Simulation summary

monoclinic hafnium oxide [P2_1/c, No. 14], N-for-O substitution adjacent to a N-for-O substitution / DFT-HSE06 (remark: another spin is within 0.1 eV) / total magnetization for charge state q = +2: 2 μB